{"formula": "monoclinic SrAl2SiS6", "sg": "C2/c", "xc": "r2SCAN+rVV10", "electrons per atom (filled shells, Al 3p)": 1.6, "electrons per atom (filled shells, Si 3p)": 2.2, "electrons per atom (filled shells, S 3p)": 4.8, "band centre from the valence band top (filled shells, S 3p) [eV]": -2.33}
{"formula": "triclinic C15H10BF2N3O2", "sg": "P-1", "xc": "r2SCAN+rVV10", "electrons per atom (filled shells, C 2p)": 2.8, "band centre from the valence band top (filled shells, C 2p) [eV]": -4.97, "electrons per atom (filled shells, H 1s)": 0.7, "band centre from the valence band top (filled shells, H 1s) [eV]": -6.33, "electrons per atom (filled shells, B 2p)": 1.1, "band centre from the valence band top (filled shells, B 2p) [eV]": -6.85}
{"formula": "hexagonal SnNbSe2", "sg": "P6_3/mmc", "xc": "r2SCAN", "electrons per atom (filled shells, Sn 5s)": 1.7, "band centre from the Fermi level (filled shells, Sn 5s) [eV]": -6.53, "electrons per atom (filled shells, Sn 5p)": 2.1, "band centre from the Fermi level (filled shells, Sn 5p) [eV]": -3.10, "electrons per atom (filled shells, Nb 4d)": 4.3, "band centre from the Fermi level (filled shells, Nb 4d) [eV]": -2.66}
{"formula": "BaGeSe2", "sg": "C2/c", "xc": "r2SCAN+rVV10", "electrons per atom (filled shells, Ba 5p)": 6.0, "band centre from the valence band top (filled shells, Ba 5p) [eV]": -12.71, "electrons per atom (filled shells, Ge 4s)": 1.8, "band centre from the valence band top (filled shells, Ge 4s) [eV]": -6.43, "electrons per atom (filled shells, Ge 4p)": 2.0, "electrons per atom (filled shells, Se 4p)": 4.9}
{"formula": "orthorhombic NbV6W5", "sg": "Immm", "xc": "r2SCAN", "electrons per atom (filled shells, Nb 4d)": 4.4, "band centre from the Fermi level (filled shells, Nb 4d) [eV]": -1.94, "electrons per atom (filled shells, V 3d)": 3.9, "band centre from the Fermi level (filled shells, V 3d) [eV]": -1.54, "electrons per atom (filled shells, W 5d)": 5.0, "band centre from the Fermi level (filled shells, W 5d) [eV]": -2.15}
{"formula": "RuPtAg", "sg": "P4/nmm", "xc": "r2SCAN", "electrons per atom (filled shells, Ru 4d)": 7.1, "band centre from the Fermi level (filled shells, Ru 4d) [eV]": -3.13, "electrons per atom (filled shells, Pt 5d)": 9.0, "band centre from the Fermi level (filled shells, Pt 5d) [eV]": -3.34, "electrons per atom (filled shells, Ag 4d)": 9.9, "band centre from the Fermi level (filled shells, Ag 4d) [eV]": -4.64}
{"formula": "Y6UO12", "sg": "R-3", "xc": "r2SCAN", "electrons per atom (filled shells, Y 4d)": 1.2, "band centre from the valence band top (filled shells, Y 4d) [eV]": -2.11, "electrons per atom (filled shells, U 6d)": 1.7, "band centre from the valence band top (filled shells, U 6d) [eV]": -3.38, "electrons per atom (filled shells, U 5f)": 2.4, "band centre from the valence band top (filled shells, U 5f) [eV]": -1.92}
{"formula": "monoclinic C13H12N4O4", "sg": "P2_1", "xc": "r2SCAN+rVV10", "electrons per atom (filled shells, N 2p)": 2.7, "band centre from the valence band top (filled shells, N 2p) [eV]": -5.83}
{"formula": "tetragonal Ta3Au", "sg": "P4/mmm", "xc": "r2SCAN", "electrons per atom (filled shells, Ta 5d)": 4.1, "band centre from the Fermi level (filled shells, Ta 5d) [eV]": -2.12, "electrons per atom (filled shells, Au 5d)": 9.4, "band centre from the Fermi level (filled shells, Au 5d) [eV]": -5.54}
{"formula": "monoclinic C10H8N12O2Zn2", "sg": "C2/c", "xc": "r2SCAN+rVV10", "electrons per atom (filled shells, N 2p)": 3.6, "band centre from the valence band top (filled shells, N 2p) [eV]": -5.19, "electrons per atom (filled shells, H 1s)": 0.6, "band centre from the valence band top (filled shells, H 1s) [eV]": -6.97}
{"formula": "orthorhombic Nb10Ga3Sn3", "sg": "Fmm2", "xc": "r2SCAN", "electrons per atom (filled shells, Sn 5s)": 1.2, "band centre from the Fermi level (filled shells, Sn 5s) [eV]": -8.36, "electrons per atom (filled shells, Sn 5p)": 2.8, "band centre from the Fermi level (filled shells, Sn 5p) [eV]": -3.24}
{"formula": "tetragonal ScZr12In3", "sg": "P4/mmm", "xc": "r2SCAN", "electrons per atom (filled shells, In 5p)": 2.5, "band centre from the Fermi level (filled shells, In 5p) [eV]": -2.33}